Calculated properties

With r2SCAN+rVV10, we obtain for LaRu2(110)/Au2O3(010) (remark: this method failed a lab check: work of separation) an interfacial work of separation of 4.83 J m⁻².
With r2SCAN+rVV10, we obtain for TiAl(110)/BaZnOS(010) (remark: this method failed a lab check: work of separation) an interfacial work of separation of 0.97 J m⁻².
With r2SCAN+rVV10, we obtain for WSe2(0001)/Bi2Te3(0001) an interfacial work of separation of 0.262 J m⁻², a minimum atom–atom distance between film and substrate of 3.64 Å and a potential step due to the interface dipole of 0.00246 eV.
With r2SCAN+rVV10, we obtain for I41/amd TiO2(112) on R-3m NaInS2(10-14) an interfacial work of separation of 0.785 J m⁻², a minimum atom–atom distance between film and substrate of 2.20 Å and a potential step due to the interface dipole of 0.902 eV.